Simulation summary

| Crystal | Symmetry | Method | Remark | Result |
|---|---|---|---|---|
| Ag | Im-3m, #229 | optB88-vdW | - | unit cell volume 36.44 Å³; number of atoms in the cell 2 |
| V2Zn2C | R-3m | hybrid DFT (HSE06) | - | unit cell volume (hexagonal axes) 187.1 Å³; number of formula units Z 3 |
| La2Rh4PdBi3 | P-4m2, #115 | hybrid DFT (HSE06) | - | unit cell volume 218.2 Å³; number of formula units Z 1 |
| InAl3P2As2 | Pmm2, #25 | DFT-PBE | - | unit cell volume 187.7 Å³; number of atoms in the cell 8; volume per atom 23.46 Å³ |
| Mg3ZnSe4 | C2/m | DFT-PBEsol | - | unit cell volume 316.6 Å³; number of atoms in the cell 16 |
| LiIn3As2S2 | P-4m2, #115 | BEEF-vdW | - | unit cell volume (8 atoms) 213.0 Å³; volume per atom 26.63 Å³ |
| Cu2AlSe2 | I4/mmm, #139 | DFT-PBEsol | - | unit cell volume 172.1 Å³; number of atoms in the cell 10 |
| BaGa3Au2 | P-3m1 | PET-OMAD-S (machine-learned potential) | - | unit cell volume (Z = 1) 130.3 Å³; volume per atom 21.71 Å³ |
| Pd6Ge2Si | P-6, #174 | HSEsol | - | unit cell volume 128.3 Å³; number of atoms in the cell 9; volume per atom 14.26 Å³ |
| TaNbO5 | Pm | DFT (LDA) | - | unit cell volume (7 atoms) 93.15 Å³ |
| ScZrNb | I4mm, #107 | DFT-PBEsol | - | unit cell volume (6 atoms) 123.6 Å³ |
| CoIrGeSi | Pmn2_1, #31 | DFT-PBE | doubtful: it relaxed to a cell whose proportions differ from the given one's by over 8% | unit cell volume (Z = 2) 112.5 Å³; volume per atom 14.06 Å³ |
| ScZrGe2As2 | P4mm, #99 | r²SCAN-L | - | unit cell volume 115.3 Å³; number of atoms in the cell 6 |
| A15 Nb3Pt | - | DFT-PBEsol | - | unit cell volume 134.7 Å³; number of formula units Z 2; volume per atom 16.84 Å³ |
| Zr3Se5 | R-3m, #166 | r²SCAN+rVV10 | - | unit cell volume (hexagonal axes, Z = 3) 589.7 Å³; volume per atom 24.57 Å³ |
| Th2PbC | R-3m, #166 | DFT (r2SCAN) | - | unit cell volume (hexagonal axes) 306.8 Å³; number of atoms in the cell 12; volume per atom 25.57 Å³ |
| Na2YSbTe4 | P2/m | DFT-PBEsol | - | unit cell volume 246.7 Å³; number of formula units Z 1 |
| AlB2-type VB2 | - | PET-OMat-S (machine-learned potential) | - | unit cell volume 23.60 Å³; number of formula units Z 1 |
| antifluorite Mg2Si | - | DFT (LDA) | - | unit cell volume (Z = 4) 249.8 Å³ |
| Ni2MnGe | Pmmn, #59 | DFT (r2SCAN) | - | unit cell volume 96.00 Å³; number of atoms in the cell 8 |
| NaYbP2S6 | P-1, #2 | revPBE+D3 | - | unit cell volume 415.6 Å³; number of formula units Z 2 |
| HfPdGe | P6_3mc, #186 | DFT (r2SCAN) | - | unit cell volume 104.6 Å³; number of atoms in the cell 6; volume per atom 17.44 Å³ |
| Sm2Te3 | Pnma, #62 | DFT (r2SCAN) | - | unit cell volume 639.4 Å³; number of formula units Z 4 |
| Sc2O2IBr | C2/m, #12 | rVV10 | - | unit cell volume (24 atoms) 516.9 Å³; volume per atom 21.54 Å³ |